Computed values

| Compound | Symmetry | System | Theory | Remark | Lattice contribution to the thermal conductivity along a within one grain of size 100 nm [W/m·K] | κL ∥ b (within one 100 nm grain) [W/m·K] | Lattice thermal conductivity along the c axis within a single 100 nm grain [W/m·K] |
|---|---|---|---|---|---|---|---|
| CuBSe2 | C2/m | at 600 K | DFT-r2SCAN | metallic, and in good metals electrons carry most of the heat; the lattice part leaves out scattering by electrons, so may be too high | 0.97 | 0.63 | 1.2 |